DFT results

We ran r2SCAN on InRhO3 in R-3 and found that its energy of formation is -1.31 eV/atom. We ran r2SCAN+rVV10 on AgFr2I6Y in Fm-3m, no. 225 and found that its energy above hull is 12 meV/atom, its density is 5.41 g/cm³ and its formation energy with spin-orbit coupling is -1.407 eV/atom.